First-principles data

With DFT (r2SCAN), we obtain for the (112) surface plane of strontium disulfide (I4/mcm) (a half-occupied layer of Sr₂S₂ termination above S) a surface energy of 0.6 J/m².
With DFT (r2SCAN), we obtain for Sc₄PN₂ (Cmcm) a bulk modulus of 144 GPa.
With DFT (r2SCAN), we obtain for Sc₂IrAuGa₄ (Amm2) an electrons per atom (filled shells, Sc 3d) of 1.8, a band centre from the Fermi level (filled shells, Sc 3d) of -2.08 eV, an electrons per atom (filled shells, Ir 5d) of 8.1, a band centre from the Fermi level (filled shells, Ir 5d) of -2.78 eV, an electrons per atom (filled shells, Au 5d) of 9.4 and a band centre from the Fermi level (filled shells, Au 5d) of -5.78 eV.
With hybrid DFT (HSE06), we obtain for ErCu(TeO₃)₂Br (P2₁/c) (remark: 4f moments left out) a sizes of the largest moments within atomic spheres (Cu) of 0.75 μB.
Calculations on MgGaGe (R3̄m) with DFT (r2SCAN) yield a field gradient Vzz (Mg) of -0.05 ×10²¹ V/m², a field gradient's asymmetry (Mg) of 0.00, a quadrupole coupling size (Mg) of 0.236 MHz, a highest NQR line (Mg) of 0.071 MHz, a field gradient Vzz (Ga) of -2.48 ×10²¹ V/m² and a field gradient's asymmetry (Ga) of 0.00.
Calculations on Tb₅ZnTe₄ (C2/m) with r2SCAN+rVV10 yield a formation energy of -1.4 eV per atom.
With DFT (r2SCAN), we obtain for Nb₂Rh₂InBi (I4̄2d) an electron mass (in the ab plane) of 0.28 m_e and an electron mass (along c) of 0.52 m_e.
With DFT (r2SCAN), we obtain for Cu₂MgSbS₄ (I4̄2m) a quadrupole coupling size (Mg) of 1.93 MHz, a highest NQR line (Mg) of 0.580 MHz, a field gradient Vzz (Sb) of 2.88 ×10²¹ V/m², a field gradient's asymmetry (Sb) of 0.00, a quadrupole coupling size (Sb) of 37.8 MHz and a highest NQR line (Sb) of 11.3 MHz.
With PET-OMat-S (machine-learned potential), we obtain for Nb₄Mo₃Ru (Pmmm) a formation energy of -0.2 eV per atom.
With r2SCAN and r2SCAN+rVV10, we obtain for K₂AuAsS₄ (P2₁/m) a highest polar longitudinal frequency of 469 cm-1.
With DFT (r2SCAN), we obtain for AgCuGeSe3 (Cc) a mean phonon frequency of 137 cm-1, a Debye temperature of the mean phonon frequency of 262 K, a widest phonon gap of 22 cm-1, a zero point energy of 25.4 meV/atom and an isochoric specific heat at 298 K of 0.297 J/(g K).
With hybrid DFT (HSE06), we obtain for a tetragonal CuGaTe₂ (110)/cubic CdS (110) stack a valence offset (film less substrate) of 1.74 eV.
With PBE0, we obtain for HfTa₂WO₁₀ (P4) (at 10 GPa) a theoretical band gap of 4.0 eV.
Calculations on the (112̄3) surface plane of huntite-type lanthanum iron borate (O termination above 2 O and LaO and, on the other side, 3 O termination above B) with r2SCAN+U yield a mean surface energy of 1.01 J/m², a filled surface states above valence top of 0.56 eV, an empty surface states below conduction bottom of 0.59 eV and a mean tensile surface stress averaged over directions of 1.1 N/m.
Calculations on Mg₄Ag₁₅Al (P4/mmm) with DFT (r2SCAN) yield an interband ε2 (3 eV) of 6.2 and an interband ε2 (5 eV) of 3.4.
With DFT (r2SCAN), we obtain for MnFeB3 (Cmcm) a percent change of axes for 1 percent of volume (a) of 0.47, a percent change of axes for 1 percent of volume (b) of 0.27 and a percent change of axes for 1 percent of volume (c) of 0.26.
With MACE-MPA-0 (machine-learned potential), we obtain for CrCu2ZnN (P4/mmm) (-1.5% biaxial strain in the (001) plane) a volume of 11 Å³ per atom.
With HSE06 + spin-orbit coupling, we obtain for hole transport in luzonite-type InGa₃As₄ a highest power factor over relaxation time (with a coefficient of at least 100 microvolt per K, 300 K) of 5.8 ×10¹⁰ W/(m K² s) and a highest power factor over relaxation time (with a coefficient of at least 100 microvolt per K, 600 K) of 24 ×10¹⁰ W/(m K² s).
With r2SCAN+rVV10, we obtain for C2/m NbAs2(20-1) on P42/mnm RuO2(110) a work of separation of 1.67 J/m², a shortest distance across of 1.78 Å and a contact potential of -0.504 eV.
With r2SCAN's bands fitted to HSE06's (with spin-orbit coupling), we obtain for LiZr2N3 (Cmcm) a band gap of the bands used, in HSE06 with spin-orbit coupling of 1.34 eV.
Calculations on Ba₂MgAs₂ (P2₁/c) with r2SCAN+rVV10 shifted to the HSE06 gap yield a refractive index at 589 nm (perpendicular to the ab plane) of 3.38, a refractive index at 589 nm (along a) of 3.67 and a refractive index at 589 nm (along b) of 3.75.
Calculations on Zr₂Ru₅ZnSi₂ (P4/mbm) with DFT (r2SCAN) yield a states at the Fermi level of 0.48 per eV per atom.
Calculations on the hexagonal MgTe (101̄0)/cubic RaF₂ (111) interface with r2SCAN+rVV10 yield a work of separation of 0.82 J/m², a shortest distance across of 1.90 Å and an interface dipole of 1.34 eV.
With DFT (r2SCAN), we obtain for K2ZrWO6 (Fm-3m) (remark: doubtful) an electron effective mass of 0.48 electron masses.